Calculated properties

## Mo5B2P (space group I4/mcm), V_Mo⁰ defect, 4c site (0, 0, 0), under Mo-rich conditions
r2SCAN results
unrelaxed formation energy: 1.46 eV
change of net moment: 0.0 μB

## (NS2)(AsF6) (space group C2/m)
HSE06 results
computed band gap: 3.32 eV

## kagome FeGe
r2SCAN results
lowest plasma frequency of any direction: 2.11 eV
highest plasma frequency of any direction: 3.07 eV
plasma frequency along a: 3.07 eV
plasma frequency along b: 3.07 eV
plasma frequency along c: 2.11 eV
root-mean-square Fermi velocity: 2.44 10⁵ m/s

## BiP4O12 (space group C2/c)
r2SCAN results
gap slope with pressure: 19.7 meV/GPa
computed gap slope with log volume: -0.81 eV
computed least direct gap slope with log volume: -3.74 eV
log moment slope with log volume: 0.06
hydrostatic bulk modulus: 41.1 GPa

## Sr3CaLa2Te6 (space group C2/m)
r²SCAN+rVV10 results
elastic constant (C44): 49.2 GPa
elastic constant (C55): 21.3 GPa
elastic constant (C66): 17.8 GPa
elastic constant (C15): 13.6 GPa
elastic constant (C25): -7.9 GPa
elastic constant (C35): -6.1 GPa

## diamond-cubic Ge (space group Fd-3m)
r2SCAN results
electronic permittivity by r2SCAN: 17.52
experiment: electronic permittivity = 16.2 (diamond)

## solid solution of nickel in silver at a temperature of 800 K
r2SCAN results
free energy of segregation to grain boundaries: -0.244 eV
segregation energy at the deepest site: -0.306 eV
volume added per dissolved atom: -7.258 Å³

## TaCu (space group P4/nmm)
LDA results
lowest optical phonon at the zone centre (negative if imaginary): 107.8 cm⁻¹